Simulation summary

compound, space group, case, functional, remark, result
orthorhombic Zr₃PdS, "Cmcm, no. 63", -, r2SCAN, "metallic, and in good metals electrons carry most of the heat", bulk/shear modulus ratio 2.68; longitudinal sound velocity 5.41 km/s; transverse acoustic velocity 2.70 km/s; average speed of sound 3.03 km/s; Debye temperature 334 K; glass limit of κ_lat 0.82 W/(m K)
tetragonal K₂MgB₄N₄H₂₀, "I4₁/a, no. 88", negative charge carriers (e⁻), HSE06 with spin–orbit coupling, -, S at carrier concentration 1e+18 cm⁻³ and T = 600 K -590 uV/K; S at carrier concentration 1e+19 cm⁻³ and T = 600 K -393 uV/K; S at carrier concentration 1e+20 cm⁻³ and T = 600 K -203 uV/K; S at carrier concentration 1e+21 cm⁻³ and T = 600 K -44 uV/K
NASICON-type MgTi₄(PO₄)₆, -, T = 600 K, r2SCAN, -, median phonon mean free path for heat conduction 6.3 nm; median speed of heat-carrying phonons 3.5 km/s; median phonon scattering time for heat-carrying modes 1.3 ps
tetragonal Hf₂FePt, "P4/mmm, no. 123", -, r2SCAN, -, bare Drude plasma energy 5.33 eV; lowest principal unscreened plasma frequency 4.73 eV; energy of the lowest plasmon mode 13.39 eV; percentage of solar radiation absorbed by an opaque slab 43 %; VLT (10 nm film) 27 %; hyperbolic bandwidth 0.00 eV
orthorhombic Sr₂Mg₂Ge₃, "Cmcm, no. 63", -, "r2SCAN, from the Fermi surface", -, average unscreened plasma frequency 1.64 eV
tetragonal Y₅CN₄, "I4/mmm, no. 139", -, r2SCAN, -, mass per unit volume 5.67 g/cm3; energy above the convex hull of competing phases 100 meV per atom; cohesive energy Ec 6.30 eV per atom; density of states at the Fermi energy 0.26 per eV per atom
Pm-3m NdCd(110) on P63/mmc BN(0001), -, -, r2SCAN+rVV10 with HSE06 band edges, this method failed a lab check: a barrier's change between two metals on one substrate; 4f levels left out, n-type Schottky barrier 0.997 eV; p-type Schottky barrier 4.52 eV
rhombohedral SrCaNCl, "R3m, no. 160", -, r2SCAN, -, "lowest q = 0 optical phonon frequency ν_opt (minus sign if imaginary) 117.9 cm-1; average κL at 300 K 4.642 W/(m K); phonon thermal conductivity perpendicular to the c-axis at 300 K 5.704 W/(m K); κL,c(300 K) 2.517 W/(m K); orientation-averaged phonon thermal conductivity at 300 K for isotopically pure material 4.746 W/(m K)"